Computed values

Compound	Space group	System	Theory	Result
antiperovskite La3InO	Pm-3m	-	DFT-PBEsol	logarithmic mean energy of the phonons that couple 12.9 meV; product of λ and the phonons' mean square energy 94 meV²
TiMo$_{4}$N$_{3}$ (titanium molybdenum nitride)	P2$_{1}$/m, #11	-	DFT-PBEsol	logarithmic mean energy of the phonons that couple 19.8 meV; London penetration depth without defects 69 nm; coherence length without defects 27 nm; spread of the superconducting gap over the Fermi surface 36 %; product of λ and the phonons' mean square energy 751 meV²
L12 ScAl$_{3}$	-	spin-orbit: if heavy	DFT-r2SCAN	logarithmic mean energy of the phonons that couple 29.6 meV; product of λ and the phonons' mean square energy in r2SCAN, with any correction for spin-orbit coupling 206 meV²